DFT results

Task: estimate the rVV10 result for PtSe4Te in #2.
Answer: volume of the unit cell 154.0 Å³, number of atoms in the cell 6 and volume per atom 25.66 Å³

Q: What does r2SCAN give for Al2CoCrPt2Ti2 in #115?
A: The volume of the unit cell is 111.6 Å³ and the number of atoms in the cell is 8.

Task: estimate the PBEsol result for Sr4PbTe5 in I4/mmm.
Answer: volume of the unit cell (Z = 2) 713.6 Å³

Task: estimate the HSE06 result for GeIn2Li2Se6 in #9.
Answer: volume of the unit cell (Z = 4) 1176 Å³

Q: What does r2SCAN give for Cd4S3Te in Cm?
A: The volume of the unit cell is 443.0 Å³ and the number of formula units Z is 2.

Q: What does r2SCAN give for BC3FeMn3 in #6?
A: The volume of the unit cell is 69.93 Å³ and the number of formula units Z is 1.

Q: What does PET-OMat-S (machine-learned potential) give for HfPbPd in #62?
A: The volume of the unit cell (12 atoms) is 261.2 Å³.

Q: What does r2SCAN+rVV10 give for C15 CaIr2 in #227?
A: The volume of the unit cell (Z = 8) is 425.8 Å³.

Task: estimate the PBE result for TaMo3 in P4/mmm.
Answer: volume of the unit cell (4 atoms) 65.30 Å³ and volume per atom 16.32 Å³

Q: What does HSE06+D3(BJ) give for BrI3Mg4Te2 in #8?
A: The volume of the unit cell is 569.1 Å³, the number of formula units Z is 2 and the volume per atom is 28.45 Å³.

Q: What does r2SCAN+D4 give for InKO2 in #166?
A: The volume of the unit cell (hexagonal axes) is 172.4 Å³ and the number of atoms in the cell is 12.

Q: What does r2SCAN give for Mg9Pt4Y11 in #65?
A: The volume of the unit cell (Z = 2) is 1216 Å³.

Q: What does PBEsol give for C16Ca7Mg in #69?
A: The volume of the unit cell is 1564 Å³, the number of formula units Z is 4 and the volume per atom is 16.29 Å³.

Task: estimate the PET-OMat-S (machine-learned potential) result for HfTa4Ir5 in P4/mmm.
Answer: volume of the unit cell (10 atoms) 163.8 Å³

Q: What does r2SCAN give for Ag2SnV3S6 in P-62m?
A: The volume of the unit cell is 212.4 Å³ and the number of atoms in the cell is 12.

Task: estimate the PBEsol result for CuFeGe3Mn in #74.
Answer: volume of the unit cell (Z = 4) 339.0 Å³